First-principles data

Cd2Zn3InGa4As5S5 in Pm, No. 6 by r²SCAN -> mass density 4.92 g/cm^3, energy above the convex hull of competing phases 29 meV atom⁻¹, E_coh 3.12 eV atom⁻¹
La4B2N5 in C2/m, No. 12 by r²SCAN -> product of resistivity and electron mean free path along the least favourable axis 184 ×10⁻¹⁶ Ω m²
strontium chromium tantalum oxide (Sr2CrTaO6) in I4/m, No. 87 by r2SCAN+U -> Cr NQCC (absolute value) 0.585 MHz, position of the highest-frequency peak in the chromium NQR spectrum 0.293 MHz, V_zz(Ta) 0.89 ×10²¹ V/m², electric field gradient asymmetry η at the tantalum nucleus 0.00, Ta NQCC (absolute value) 68.4 MHz, position of the highest-frequency peak in the tantalum NQR spectrum 14.7 MHz
TiO glass (atomic ratio Ti:O = 33.3:66.7), Ti self-interstitial (Ti_i) by HSE (remark: this method missed its lab check; a learned potential made the glass) -> standard deviation over sites of the vertical charge transition level above the VBM, charge +3 to +4 0.19 eV
NaClF in I4/mmm, No. 139 by B1WC -> calculated band gap E_g 3.5 eV
Ge2N2O in Cmc2_1, No. 36 by DD-r2SCANH -> calculated band gap E_g 5.4 eV
rubidium silver lead fluoride (RbAg2Pb2F7) in Immm, No. 71 by HSE -> calculated smallest direct band-gap energy E_g,dir 4.28 eV, calculated band-gap energy (incl. SOC) 2.71 eV, calculated smallest direct gap including spin–orbit coupling (SOC) 4.19 eV
copper iron sulfide (Cu4FeS4) in I-42m, No. 121 by HSE -> calculated band gap in one spin channel 1.59 eV
C7H7BrN2O in P2_1, No. 4 by r2SCAN+rVV10 -> first-order pressure coefficient of the electronic gap -142 meV/GPa, calculated volume deformation potential of the band gap a_V 2.00 eV, calculated direct band gap deformation potential ∂E_g,dir/∂ln V 1.18 eV, bulk modulus 14.1 GPa
Al3O4F in Cc, No. 9 by r²SCAN -> constant-volume specific heat (Cv, 298 K) 0.795 kJ/(kg K)
RbCd(CO3)F in P-6m2, No. 187, free holes by HSE06+SOC (remark: The holes are so heavy that they may hop rather than move in bands, which the calculation assumes) -> thermoelectric power at 600 K and a carrier density of 1e+18 cm⁻³ 858 μV K⁻¹, thermoelectric power at 600 K and a carrier density of 1e+19 cm⁻³ 660 μV K⁻¹, thermoelectric power at 600 K and a carrier density of 1e+20 cm⁻³ 461 μV K⁻¹, thermoelectric power at 600 K and a carrier density of 1e+21 cm⁻³ 266 μV K⁻¹
barium titanium oxide (Ba4Ti11O26) in P1, No. 1 by r²SCAN -> energy above the convex hull 23 meV atom⁻¹, E_coh 6.63 eV atom⁻¹, mass density 4.64 g/cm^3
Rb3NaFe2Cl8 in C2/m by r2SCAN+U+rVV10 -> mean Bader basin volume V_Bader of Rb 29.2 Å3, mean Bader basin volume V_Bader of Na 8.6 Å3, mean Bader basin volume V_Bader of Fe 13.4 Å3, mean Bader basin volume V_Bader of Cl 34.7 Å3
BaV2(P2O7)2 in P-1, No. 2, at 600 kelvin by r2SCAN+U -> wavenumber below which vibrational modes carry 50% of the heat current 77 cm^-1, wavenumber below which vibrational modes carry 90% of the heat current 349 cm^-1
Si-O-N glass (N/(N+O) = 0.7) by r²SCAN (remark: a learned potential made the glass) -> DC dielectric constant 7.50
magnesium gallium telluride (MgGa2Te4) in I-4, No. 82, electron transport by r2SCAN+SOC -> thermoelectric power at 300 K and a carrier density of 1e+18 cm⁻³ -449 μV K⁻¹, thermoelectric power at 300 K and a carrier density of 1e+19 cm⁻³ -259 μV K⁻¹, thermoelectric power at 300 K and a carrier density of 1e+20 cm⁻³ -111 μV K⁻¹, thermoelectric power at 300 K and a carrier density of 1e+21 cm⁻³ -48 μV K⁻¹